{"formula": "SnSi2", "sg": "#12", "xc": "GFN1-xTB (tight binding)", "unit-cell volume [Å³]": 298.3, "number of formula units Z": 4}